DFT results

r²SCAN gives BCdF10Ta (P2_1/c) a fluorine 2p occupation number per atom of 5.5 and a mean energy of the filled fluorine 2p states measured from the valence band edge of -1.62 eV.
r2SCAN+rVV10 gives C30H36S4 (P-1) an energy above the convex hull of 114 meV atom⁻¹, an energy of cohesion of 4.73 eV per atom and a calculated density of 1.35 g/cm³.
r2SCAN+rVV10 gives La2P4Zn3 (P6_3/mmc) a formation energy of -0.97 eV per atom.
r²SCAN predicts that SbP4O12 (C2/c) has a V_zz(Sb) of -10.9 ×10²¹ V/m², an asymmetry parameter of the electric field gradient at Sb of 0.49, a modulus of the antimony nuclear quadrupole coupling e²Qq/h of 143 MHz and a highest Sb NQR frequency of 41.3 MHz.
r²SCAN gives Na6O6Os (R-3) an energy above the convex hull of 0.0 meV atom⁻¹, an energy of cohesion of 3.99 eV per atom, a calculated density of 4.26 g/cm³ and a formation energy E_f calculated with spin–orbit coupling (SOC) of -1.558 eV per atom.
HSE predicts that O4PtSe (Cmcm) (P = 5 GPa) has a longest center-to-vertex distance in the O coordination polyhedron of 2.019 angstrom and a relative volume variation of -4.799 %.
r²SCAN predicts that Co4Ge2Sn4Y (I-42m) has a bulk modulus B_0 of 121 GPa.
r²SCAN gives As4La2Ni3 (P-4m2) an intensity reflection coefficient at 450 nm of 39 %, an intensity reflection coefficient at 550 nm of 44 %, an intensity reflection coefficient at 633 nm of 50 % and an intensity reflection coefficient at 650 nm of 51 %.
PBEsol+DMFT predicts that BaMnO6Os (P-31m) has a maximum long-time d-shell magnetic moment in the paramagnetic phase of 2.813 μ_B and a maximum instantaneous local moment of a d shell of 3.067 μ_B.
r²SCAN predicts that Ge4V3Zr2 (P2_1/c) has an avg. Bader vol. (Zr) of 14.5 Å3, an avg. Bader vol. (V) of 11.4 Å3 and an avg. Bader vol. (Ge) of 19.9 Å3.
r2SCAN+rVV10 shifted to the HSE06 gap gives Cs2Np3PbS8 (R3m) a RI at 589 nm (polarization ⊥ c) of 2.48 and a real part of the refractive index for E ∥ c at 589 nm of 2.20.
DFT-LDA predicts that NbW2S4Te2 (Cm) has a mean density of states in a window of roughly ±0.2 eV centred on E_F of 0.447 states/eV per atom.